Calculations on BiNi2SbO6 in R3, no. 146 with r2SCAN+U yield a m_h* (ab plane) of 4.7 m_e and a hole effective mass along [001] of 3.5 m_e.

With r2SCAN, we obtain for Rb3CaF6 in P-1 a principal component of the electric field gradient at the calcium site of 4.77 ×10²¹ V/m², a Ca-site field-gradient asymmetry parameter of 0.59, a magnitude of the Ca quadrupole coupling constant of 4.71 MHz and a highest nuclear quadrupole resonance frequency of calcium of 0.972 MHz.

Calculations on HfMoCo2Si4 in Pmmm, no. 47 with PBEsol (remark: without LO-TO splitting) yield a top zone-centre optical mode of 409 cm^-1.

With r2SCAN, we obtain for InN in F-43m (at 10 GPa) a length of lattice vector a of 4.896 Å, a mass density of 7.289 g cm⁻³, a mean NN distance of 2.120 Å, a minimum first-shell distance around In of 2.120 Å, a d_max from In to its first coordination shell of 2.120 Å and a volumetric change of -6.040 %. As measured, InN (3C, F-43m) at ambient pressure has a = 4.98 Å (298 K). As measured, InN (cubic, F-43m) at ambient pressure has a density of 6.97 g/cm³ (X-ray).

Calculations on Al3CrS6 in R3, no. 146 with r2SCAN yield an energy above hull (E_hull) of 38 meV per atom, an atomization energy per atom of 4.37 eV per atom and a mass density of 3.06 g cm⁻³.

Calculations on interstitial silicon in 3C-silicon carbide with r2SCAN with HSE06 band edges (remark: further charges may be stable) yield an unpaired electron count at charge +4 of 0.00, an unpaired electron count at charge +3 of 1, an unpaired electron count at charge +2 of 0.00 and an unpaired electron count at charge 0 of 0.00.

Calculations on ZrGe2O6 in Pbcn, no. 60 with r2SCAN yield an E_form of -2.44 eV per atom.

Calculations on Y3Pt4Ge13 in Cc, no. 9 with r2SCAN yield an average volume of yttrium atoms by Bader partitioning of 15.1 Å³, an average volume of platinum atoms by Bader partitioning of 22.1 Å³ and an average volume of germanium atoms by Bader partitioning of 18.2 Å³.

With r2SCAN shifted to the HSE06 gap, we obtain for Bi2Pd3O8 in C2/m a refractive index in the long-wavelength limit of 2.93, a high-frequency dielectric constant of 8.57, an index of refraction at 589 nm of 3.51, a static electronic birefringence of 0.233, a double refraction for 589 nm light of 0.855 and a direct optical absorption onset E_onset at 1 μm⁻¹ of 1.56 eV.

Calculations on Gd3(BO3)S3 in P-1 with r2SCAN yield a Weiss temperature of -9.4 K.

Calculations on ThHf2N4 in Cmcm, no. 63 with r2SCAN yield a principal component of the electric field gradient at the thorium site of 29.8 ×10²¹ V/m², a Th-site field-gradient asymmetry parameter of 0.27, a magnitude of the Th quadrupole coupling constant of 2244 MHz, a highest nuclear quadrupole resonance frequency of thorium of 664 MHz, a principal component of the electric field gradient at the hafnium site of -14.1 ×10²¹ V/m² and a Hf-site field-gradient asymmetry parameter of 0.58.

Calculations on ordered Rb1.5Na0.5NpTe3 in C2/m, no. 12 with r2SCAN+rVV10 yield a principal component of the electric field gradient at the sodium site of 0.179 ×10²¹ V/m², a Na-site field-gradient asymmetry parameter of 0.47, a magnitude of the Na quadrupole coupling constant of 0.451 MHz and a highest nuclear quadrupole resonance frequency of sodium of 0.234 MHz.

Calculations on Ba4PbBi2SnO12 in R-3 with r2SCAN, from the Fermi surface yield an average plasma frequency of 2.85 eV.

Calculations on Hf4AgCu in P4/mmm, no. 123 with PBEsol yield a cell volume per atom of 19.0 A^3/atom.

With r2SCAN with HSE06's shift, we obtain for a-InSe (atomic ratio In:Se = 5:95) (remark: a learned potential made the glass) an index of refraction at 1550 nm of 2.709.

With r2SCAN+rVV10, we obtain for Ba2CeCu2Se5 in C2/m, no. 12 an energy above hull (E_hull) of 0.0 meV per atom, an atomization energy per atom of 4.71 eV per atom and a mass density of 6.01 g cm⁻³.